{"formula": "FeAl5", "sg": "Pmma", "xc": "r²SCAN", "cell volume per atom [A^3/atom]": 15}
{"formula": "WCoSi(001) surface", "sg": "Ama2, no. 40", "case": "treated as non-magnetic", "xc": "r²SCAN", "γ_surf [J/m2]": 2.9}
{"formula": "Be2SnSiAs4", "sg": "I-4, no. 82", "case": "conduction electrons", "xc": "HSE06 + spin-orbit coupling", "Seebeck coefficient at 300 K and a carrier concentration of 1e+18 cm⁻³ [μV K⁻¹]": -355, "Seebeck coefficient at 300 K and a carrier concentration of 1e+19 cm⁻³ [μV K⁻¹]": -173, "Seebeck coefficient at 300 K and a carrier concentration of 1e+20 cm⁻³ [μV K⁻¹]": -64, "Seebeck coefficient at 300 K and a carrier concentration of 1e+21 cm⁻³ [μV K⁻¹]": -41}
{"formula": "Ca2AgZn", "sg": "P4/mmm, no. 123", "xc": "r²SCAN", "Drude plasma frequency [eV]": 6.09, "rms electron group velocity at E_F [×10⁵ m/s]": 7.04, "figure of merit ρ_0λ [×10⁻¹⁶ Ω m²]": 10.2, "plasma frequency along the direction where it is lowest [eV]": 5.85, "highest plasma frequency ω_p in any direction [eV]": 6.21, "ρ × λ (best axis) [×10⁻¹⁶ Ω m²]": 10.0}
{"formula": "In4GaPAs4", "sg": "Imm2, no. 44", "case": "under uniaxial strain of -2.4% in the [010] direction, other dimensions fixed", "xc": "BEEF-vdW", "strain energy [meV per atom]": 4.868, "uniaxial stress (+ tensile, − compressive) [GPa]": -2.321}
{"formula": "MgZnO2", "sg": "P-6m2, no. 187", "case": "pressurized to 3 GPa", "xc": "PBEsol", "relative volume change [%]": -1.972}
{"formula": "CePd2Al3In5", "sg": "Cm, no. 8", "case": "(100) plane strained biaxially by -1.5%", "xc": "PBEsol", "cell volume per atom [A^3/atom]": 20}
{"formula": "K3Bi3NpSe8", "sg": "R-3m, no. 166", "xc": "r2SCAN+rVV10", "cell volume per atom [A^3/atom]": 32}
{"formula": "hexagonal Ge2Sb2Te5", "xc": "r2SCAN+rVV10", "electron eff. mass (ab plane) [m_0]": 0.12, "electron mass parallel to the c-axis [m_0]": 0.51}
{"formula": "SrSc2O4", "sg": "Pnma, no. 62", "case": "native O interstitial", "xc": "r2SCAN with HSE06 band edges", "remark": "further charges may be stable", "zero-phonon line energy E_ZPL for capture of a hole by the defect with charge -2 [eV]": 2.74, "lattice relaxation energy for hole capture by the -2 charge state [eV]": 1.44, "⟨ħω⟩ (h⁺ capture, initial q = -2) [meV]": 47, "lower-bound Huang-Rhys factor for capture of a hole by the defect with charge -2": 30.4, "classical NMP hole-capture barrier (initial charge state -2) [eV]": 0.29, "emission peak energy for radiative hole capture in charge state -2 [eV]": 1.30}
{"formula": "GaRhMoO6", "sg": "P4_2nm, no. 102", "xc": "r²SCAN", "cell volume per atom [A^3/atom]": 11}
{"formula": "Sr8RhPt2", "sg": "C2/m, no. 12", "xc": "r²SCAN", "cell volume per atom [A^3/atom]": 39}
{"formula": "InHfPSe6", "sg": "P6322", "xc": "r2SCAN+rVV10", "cell volume per atom [A^3/atom]": 27}
{"formula": "cubic InP(100) covered by cubic GaSb(100), coincidence cell 2", "xc": "HSE06", "barrier height for holes going from GaSb to InP [eV]": 1.06}
{"formula": "Bi2Se3", "sg": "C2/m, no. 12", "xc": "r2SCAN+rVV10 shifted to the HSE06 gap", "n (λ = 589 nm, E at 33° to c)": 4.17, "real part of the refractive index at 589 nm with the electric field 37° off the a axis": 5.04, "refractive index along the b axis at 589 nm": 5.42}
{"formula": "SrLaAsSe", "sg": "R3m, no. 160", "case": "As 3d core electrons, reference: arsenic, in space group 166", "xc": "r²SCAN", "binding energy E_B (E_VBM = 0) [eV]": 38.70, "XPS chemical shift [eV]": -3.00, "initial-state component of the XPS chemical shift [eV]": -3.44, "final-state screening contribution to the chemical shift [eV]": 0.44}
{"formula": "ZrGe2O6", "sg": "C2/c, no. 15", "case": "mobile holes (h⁺)", "xc": "r2SCAN + spin-orbit coupling", "(S²σ/τ)_max at T = 300 K [×10¹⁰ W/(m K² s)]": 9.8, "(S²σ/τ)_max at T = 600 K [×10¹⁰ W/(m K² s)]": 15, "(S²σ/τ)_max at T = 900 K [×10¹⁰ W/(m K² s)]": 17}
{"formula": "CdCr2Se3S", "sg": "Imm2, no. 44", "xc": "r²SCAN", "number of electrons in occupied 4d states per Cd atom": 10, "cadmium 4d band centre (filled states only, valence band top at zero) [eV]": -8.40, "number of electrons in occupied 3d states per Cr atom": 4.7, "chromium 3d band centre (filled states only, valence band top at zero) [eV]": -2.09, "number of electrons in occupied 4p states per Se atom": 4.8, "selenium 4p band centre (filled states only, valence band top at zero) [eV]": -2.66}
{"formula": "Ba9Ge4O", "sg": "I4/m, no. 87", "case": "+0.5% [001] uniaxial strain", "xc": "PBEsol", "strain energy [meV per atom]": 0.115, "uniaxial stress (+ tensile, − compressive) [GPa]": 0.224}
{"formula": "Ir2Co3PtAl2", "sg": "Pmmm", "case": "-1% biaxial strain in the (001) plane", "xc": "PBEsol", "net spin moment [μB per atom]": 0.6}
{"formula": "Ge4Te3S(11-20) surface", "sg": "R3m, no. 160", "xc": "r2SCAN+rVV10", "γ_surf [J/m2]": 0.3}
{"formula": "Ba10Cu5O17", "sg": "Immm, no. 71", "case": "double counting: following, bands: r2scan, kelvin: 600", "xc": "r2SCAN+DMFT at 600 K", "proportion of states on the magnetic ions at the poorer edge of the DMFT band gap, defined as 0 if the gap is absent or set by a broad band [%]": 0.00}
{"formula": "CaCu2S2(0001) surface", "sg": "P-3m1, no. 164", "case": "Cu-terminated, with S beneath, from the bulk band edges", "xc": "HSE06", "conduction band minimum below the vacuum level [eV]": 2.8}
{"formula": "MgHfPtZn", "sg": "F-43m, no. 216", "xc": "sX-LDA", "near-Fermi-level density of states (DOS, window half-width ≈ 0.4 eV) [states/eV per atom]": 0.410}